[PBE] SrTl2 [P63/mmc]: conventional cell volume (Z = 2) = 198.1 Å³, volume per atom = 33.02 Å³
[PBEsol] CoOF [P4_12_12] (remark: not the ground state): conventional cell volume = 114.3 Å³, number of formula units Z = 4
[LDA] stillwellite-type SrBPO5 [P3_221]: conventional cell volume (Z = 3) = 268.0 Å³, volume per atom = 11.17 Å³
[HSE06] Mg2SnGeO6 [R3]: conventional cell volume (hexagonal axes, 30 atoms) = 312.9 Å³, volume per atom = 10.43 Å³
[r2SCAN] PdGeO3 [Pmma]: conventional cell volume (Z = 2) = 129.8 Å³
[r2SCAN] CoOs2Au2Al4 [I4/mmm]: conventional cell volume (18 atoms) = 252.5 Å³
[MACE-MPA-0 (machine-learned potential)] Ba2PtCuSb2 [Amm2]: conventional cell volume = 358.1 Å³, number of atoms in the cell = 12
[r2SCAN] Ba2Pb [P6_3/mmc]: conventional cell volume (6 atoms) = 258.2 Å³, volume per atom = 43.04 Å³